Computed values

Compound, Space group, Theory, Result
cubic Mo3Co, "Pm-3n, No. 223", DFT (PBEsol), magnetic moment per formula unit 1.11 μB
orthorhombic BeSiAs2, "Pmc21, No. 26", HSE06 hybrid DFT, net moment per formula unit 0.00 μB
tetragonal TiV2MoO10, "P4/n, No. 85", r²SCAN+rVV10, total magnetic moment 0.00 μB per formula unit
monoclinic Sc3Zr4Ir4Cu3Sn3Sb4, "C2, No. 5", r2SCAN meta-GGA, total magnetic moment 0.00 μB/formula unit